1. hexagonal W₃Te₄ (#176): PBEsol volume of the conventional unit cell (14 atoms) 326.0 Å³
2. CaAl2Si2-type Cd₂BaAs₂ (#164): r2SCAN+D3(BJ) unit-cell volume 136.0 Å³, number of formula units Z 1
3. monoclinic ordered Mg₀.₅Zn₀.₅Se₀.₂₅Te₀.₇₅ (#6): PBEsol volume of the conventional unit cell 231.6 Å³, number of atoms in the cell 8
4. CuCoS2 (P63/mmc): MACE-MPA-0 (machine-learned potential) unit cell volume (8 atoms) 128.1 Å³
5. tetragonal InSr₄Ba (#123): r2SCAN unit cell volume (Z = 1) 300.7 Å³
6. rhombohedral CrVTa₃N₅ (#160): HSE06 conventional cell volume (hexagonal axes) 302.4 Å³, number of atoms in the cell 30
7. cubic AlCa₃O (#221): r2SCAN cell volume V 112.1 Å³, number of formula units Z 1
8. BaVF6 (R-3m): HSE06 unit cell volume (hexagonal axes, Z = 3) 343.5 Å³
9. monoclinic Ga₂SSe₂ (#9): r2SCAN volume of the conventional unit cell (Z = 4) 486.7 Å³, volume per atom 24.33 Å³
10. tetragonal Hg₂BeMgTe₄ (#121): PBEsol conventional cell volume (16 atoms) 488.7 Å³
11. rhombohedral HfIn₂GeTe₆ (#146): r2SCAN+rVV10 unit cell volume (hexagonal axes) 968.1 Å³, number of atoms in the cell 30, volume per atom 32.27 Å³
12. tetragonal ordered Sn₀.₂Si₀.₈C (#82): GFN1-xTB (tight binding) conventional cell volume (20 atoms) 231.7 Å³, volume per atom 11.59 Å³
13. orthorhombic Sn₂Cu₃Rh₆Si (#71): r2SCAN cell volume V (24 atoms) 332.7 Å³
14. spinel ZnGa2O4 (Fd-3m): r2SCAN+U+rVV10 cell volume (56 atoms) 573.4 Å³, volume per atom 10.24 Å³
15. monoclinic VMg₅O₆ (#12): HSE06 cell volume (24 atoms) 226.0 Å³
16. orthorhombic NiCs₂As₂ (#63): PBE unit cell volume 669.2 Å³, number of formula units Z 4